First-principles data

We ran r²SCAN+rVV10 on UI2Cl in Cmcm and found that its Cl 3p-band center vs. VBM (occupied states) is -4.86 eV.
When cubic K2SnBr6 in Fm-3m is calculated with r²SCAN+rVV10, the Br 4p-band center vs. VBM (occupied states) is -1.44 eV.
When Cs3TlMn2I8 in P-3m1 is calculated with r²SCAN+U+rVV10, the Mn 3d-band center vs. VBM (occupied states) is -3.49 eV, the 5p-projected electron count per I site in the occupied bands is 5.6 and the I 5p-band center vs. VBM (occupied states) is -1.29 eV.